DFT results

Crystal & Space group & Functional & Remark & Result \\
\hline
AlW₂ & P-3m1 & PBEsol & - & cell volume 45.95 Å³; number of atoms in the cell 3; volume per atom 15.32 Å³ \\
Au₂CsORb₆ & P1 & r²SCAN & - & cell volume 503.5 Å³; number of formula units Z 1; volume per atom 50.35 Å³ \\
HfPtS4 & P2/m & rev-vdW-DF2 & - & cell volume (Z = 1) 122.6 Å³ \\
Au₆HgPt₃Zn₂ & Cmm2 & HSE06 & - & cell volume (24 atoms) 399.2 Å³ \\
CdNa₂Te₂ & Ibam & r2SCAN+rVV10 & - & cell volume (20 atoms) 613.4 Å³ \\
AsNb₃P₂ & Cc & LDA & - & cell volume (Z = 4) 378.4 Å³ \\
As₄Ge₃ & Fd-3m & LAK & - & cell volume 1310 Å³; number of atoms in the cell 56; volume per atom 23.38 Å³ \\
Ca₂LaTl & I-4 & r2SCAN+rVV10 & - & cell volume 1139 Å³; number of formula units Z 8 \\
Cu₄GeSe₆SiTe₂Zn₂ & Pm & PET-MAD-S 1.6 (machine-learned potential) & - & cell volume 364.3 Å³; number of formula units Z 1 \\
HgPb₄S₃Se₂ & I4mm & PBEsol & - & cell volume 514.2 Å³; number of formula units Z 2 \\
ordered ZnTe₀.₅Se₀.₅ & P-4m2 & LDA & - & cell volume (4 atoms) 98.04 Å³; volume per atom 24.51 Å³ \\
Cr₃Mo₂O₁₂ & Cm & r2SCAN+U & - & cell volume (34 atoms) 369.9 Å³; volume per atom 10.88 Å³ \\
Ga3Al4P6Sb & R3m & PBEsol & - & cell volume (hexagonal axes, Z = 3) 897.8 Å³; volume per atom 21.38 Å³ \\
Ag2In2STe3 & C2 & PBEsol & - & cell volume (16 atoms) 486.6 Å³; volume per atom 30.41 Å³ \\
Cs3TaSe2Po2 & Fmm2 & PBEsol & - & cell volume 1432 Å³; number of formula units Z 4 \\
CdPt₄U & F-43m & PBEsol & not the ground state & cell volume (Z = 4) 421.7 Å³ \\
AgAlMg₂S₄ & I-42m & MACE-MPA-0 (machine-learned potential) & - & cell volume 358.4 Å³; number of atoms in the cell 16 \\
sulvanite Cu3NbS4 & P-43m & PBE & - & cell volume 169.8 Å³; number of formula units Z 1; volume per atom 21.22 Å³ \\
HgHfF6 & Fm-3m & r²SCAN & - & cell volume (Z = 4) 629.1 Å³ \\
CrMn₂O₆Zn & P1 & r2SCAN+U & - & cell volume 99.00 Å³; number of formula units Z 1; volume per atom 9.900 Å³ \\
BeCdSSe & Pmc21 & PET-MAD-S 1.6 (machine-learned potential) & - & cell volume 166.0 Å³; number of formula units Z 2; volume per atom 20.75 Å³ \\
CuGaHf & Immm & PET-OMAD-S (machine-learned potential) & - & cell volume (12 atoms) 189.0 Å³; volume per atom 15.75 Å³ \\
AuIrLi₂Zn₂ & P-3m1 & r²SCAN & - & cell volume 83.94 Å³; number of formula units Z 1; volume per atom 13.99 Å³ \\
AlPO4 & C2221 & r2SCAN+rVV10 & - & cell volume (24 atoms) 328.8 Å³ \\
gamma-N₄Si₃ & - & PBEsol & - & cell volume 464.9 Å³; number of atoms in the cell 56 \\
O₃PrTi & R-3c & PET-OMat-S (machine-learned potential) & - & cell volume (hexagonal axes, Z = 6) 371.9 Å³ \\
B27-BTi & - & PBE & - & cell volume 85.59 Å³; number of formula units Z 4 \\
FeHf₂Mn₃ & R-3m & SevenNet-l3i5 (machine-learned potential) & - & cell volume (hexagonal axes) 258.0 Å³; number of formula units Z 3 \\
K2CaCdBiSb & I212121 & PET-MAD-S 1.6 (machine-learned potential) & - & cell volume (Z = 4) 853.8 Å³ \\
LiBePdBr5 & C2/m & r2SCAN+rVV10 & - & cell volume (Z = 4) 785.6 Å³ \\
fcc Ru & - & mBEEF & - & cell volume 53.18 Å³; number of atoms in the cell 4 \\
ordered Mg₀.₅Cd₀.₅O & P4/mmm & PET-OMat-S (machine-learned potential) & - & cell volume (4 atoms) 48.16 Å³ \\